At the PBEsol+DMFT at 600 K with a fixed double counting level, Ni8ZnSi2 (space group Immm) shows a percentage of magnetic-ion-derived states at the poorer edge of the DMFT gap E_g, reported as 0 if E_g is zero or set by a wide band of 0.00 %.
According to r²SCAN+rVV10, C2H5IN6PbS (space group P2_1/c) has a shear modulus of 8.2 GPa, a Young modulus of 22.0 GPa, a Poisson ratio (ν) of 0.33, a ρ_calc of 3.67 g/cm^3, a bulk modulus B of 21.6 GPa and a universal anisotropy index A^U of 1.9.
According to r²SCAN, Gd3 Tl5 (space group Cmcm) has a Gd spin moment magnitude (with SOC) of 7.20 μB.
At the r²SCAN+rVV10 with HSE06 band edges level, antisite Se on the Al sublattice (SeAl) in Al2 Mg2 Se5 (space group P-3m1) (remark: further charges may be stable) shows an acceptor ionization energy (0/1-) of 0.72 eV, an E_c − ε(0/1-) of 1.42 eV, an ε(1-/3-) − E_v of 1.60 eV and an E_c − ε(1-/3-) of 0.54 eV.